DFT results

When TlSr (Pm-3m) is calculated with r²SCAN, the minimum plasma energy over polarizations is 5.77 eV, the integrated solar absorptance A_sol of an optically flat surface is 29 %, the plasmonic FOM (−Re ε/Im ε) at 633 nm is 1.58, the spectral reflectance at 633 nm is 73 % and the daylight transmission through a film of thickness 10 nm is 49 %.